DFT results

Pb5Bi4Sn2Te11Se2 (P-1) | r2SCAN | magnetization M 0.00 μB per atom
Ga2Ca5Sb6 (Pbam, no. 55) | r²SCAN+rVV10 | crystal density 4.76 g/cm^3 | decomposition energy ΔE_d (compound minus competing phases) -14 meV per atom | E_coh 3.53 eV/atom; vs lab value: density = 4.7 g/cm³ (orthorhombic, from X-ray cell)
Al4CoSc (Pmma, no. 51) | r2SCAN | electronic DOS at the Fermi energy 0.33 per eV per atom
Al8La3Ca (P3m1, no. 156) | r2SCAN | mean atomic volume 22.2 A^3/atom
CaP2S6 (C2/c, no. 15) | r2SCAN | mean Bader effective charge Q_B of Ca 1.57 e | mean Bader effective charge Q_B of P 1.65 e | mean Bader effective charge Q_B of S -0.81 e
Mo(110)/SnSe monolayer contact | r²SCAN+rVV10 (remark: the sheet didn't stay whole) | work of adhesion W_adh for rigid separation 3.467 J m-2 | contact work function 4.689 eV | vacuum level shift on adding the 2D layer -0.213 eV
RhSc3 (Pnma, no. 62) | r2SCAN | interband contribution to ε_2 at 0.5 eV 57 | interband contribution to ε_2 at 0.75 eV 39 | interband contribution to ε_2 at 1 eV 31 | interband contribution to ε_2 at 1.25 eV 23 | interband contribution to ε_2 at 1.5 eV 23 | interband contribution to ε_2 at 2 eV 18
Ga2Co2LaB (P4/mmm, no. 123) | r²SCAN with spin–orbit coupling | orbital magnetic moment of cobalt with spins along c 0.028 μB | orbital moment of Co for a-axis magnetisation 0.036 μB | orbital moment of B for a-axis magnetisation 0.000 μB
TiZrSe4 (P2/m, no. 10) | HSE06 with spin–orbit coupling | smallest principal electron effective mass 0.38 m0 | m_e* (heaviest direction) 2.1 m0 | conduction-band density-of-states effective mass 0.77 m0 | N_c at 300 K 1.7e+19 per cm³ | hole mass 0.23 m0 | smallest eigenvalue of the hole effective mass tensor 0.16 m0
film of rhombohedral CuAlO2(01-12) on orthorhombic LaYO3(100) | r²SCAN+rVV10 | W_sep 1.65 J m-2 | shortest nearest-neighbor distance across the interface 1.83 angstrom | interface dipole barrier 0.927 eV
NaPTeO5 (P-1, no. 2) | r2SCAN | static ε_r 11.7
I-42d CuGaS2(110) on P-4m2 Si3Ge(112) [diamond structure (110)] | r²SCAN+rVV10 with dielectric-dependent hybrid r²SCAN band edges (remark: not checked against measurements) | VBM of CuGaS2 relative to Si3Ge -0.89 eV | CBM of CuGaS2 relative to Si3Ge 0.60 eV
NaBa3BiO6 (R-3c) | HSE06 | calculated VBM–CBM gap 3.52 eV
RhCrCl6 (C2, no. 5) | r²SCAN+U+rVV10 | Curie temperature 3.0 K | mean-field ordering temperature 4.3 K | Curie–Weiss temperature 4.3 K | spin-wave bandwidth 1.3 meV | stiffness constant D in the magnon dispersion E = Dq² 3.5 meV Å² | exchange stiffness 0.02 pJ/m
PtBeF6 (R-3, no. 148) | r2SCAN | energy above the ground-state hull 52 meV per atom | E_coh 4.01 eV/atom | crystal density 6.48 g/cm^3 | formation energy per atom including spin-orbit coupling -2.182 eV/atom
ScZn2BiO6 (R3, no. 146), 300 K | r2SCAN | lattice thermal conductivity κ_L in the a direction 3.4 W m-1 K-1 | lattice thermal conductivity along the b axis 3.4 W m-1 K-1 | lattice thermal conductivity along the c axis 3.6 W m-1 K-1
Ga2Tl2Se3Te (R3m, no. 160), biaxial ε_∥ = +2.4%, (0001) plane | r²SCAN+D3(BJ) | strain energy per atom 8.043 meV per atom | ⟨σ_∥⟩ (tension positive) 1.780 GPa
WScSr2O6 (P2_1/c, no. 14) | HSE06 | calculated VBM–CBM gap 1.09 eV
BiLa2O5 (P2_1/c, no. 14) | r2SCAN (remark: has imaginary modes; may be too low, without LO-TO splitting) | highest phonon frequency ω_max 598 1/cm
Al4PtCo3 (Im-3m, no. 229) | PBEsol | mean atomic volume 12.2 A^3/atom
Sn4Ni2Sc3 (C2/m, no. 12) | r2SCAN | lightness in the CIE L*a*b* color space 75 | a* -1 | colour coordinate b* -1 | CIELAB chroma C* 2
CsFeP2O7 (cesium iron pyrophosphate) (P2_1/c, no. 14) | r²SCAN+U and HSE06 | high-frequency dielectric constant 2.94 | ionic permittivity 5.22 | refraction index 1.71 | refractive index anisotropy (Δn) 0.024 | reflectance R (hν < E_g) 0.069 | high-frequency polarizability α_∞ 14.7 Å³ per formula unit
HfTaW2C4 (C2/m) | OFR2 | mean density of states in a window of roughly ±0.2 eV centred on E_F 0.219 states/eV per atom
WO3 (tungsten trioxide) (P2_1, no. 4) | r2SCAN (remark: without LO-TO splitting) | top zone-centre optical mode 1076 1/cm